DFT results

| formula | symmetry | system | method | energy of formation for net charge 0 with the electron chemical potential at the VBM [eV] | energy of formation for net charge -1 with the electron chemical potential at the VBM [eV] |
|---|---|---|---|---|---|
| AgCuZnSnSe4 | I-4 | aluminum substitutional on tin, at the chemical potential limit most favorable to the defect | r²SCAN+rVV10 with HSE06 band edges | 0.72 | 0.75 |